DFT results

RuFe3Zn4 intermetallic [P4/mmm] by r²SCAN → density of states within about 0.2 eV of the Fermi level 0.521 states/eV per atom, spin polarisation near the Fermi level -49.93 %, largest spin moment on one atom 2.846 μB
Pd3Ni7 intermetallic [C2/m] by HSE03 → density of states within about 0.2 eV of the Fermi level 0.362 states/eV per atom, spin polarisation near the Fermi level -43.60 %, largest spin moment on one atom 1.182 μB
Sc2AgGa intermetallic [P4/mmm], (1 1 0)-oriented surface, 4.7 Å thick film by r2SCAN+SOC → density of states within about 0.2 eV of the Fermi level 0.938 states/eV per atom
LuNi2P2 [P-3m1] by r²SCAN → density of states within about 0.2 eV of the Fermi level 0.752 states/eV per atom, Drude plasma energy (mean over directions) 4.829 eV, Drude plasma energy (in the basal plane) 5.065 eV, Drude plasma energy (along c) 4.318 eV, resistivity times mean free path, ρλ (mean over directions) 10.44 10⁻¹⁶ Ω m², resistivity times mean free path, ρλ (in the basal plane) 9.259 10⁻¹⁶ Ω m²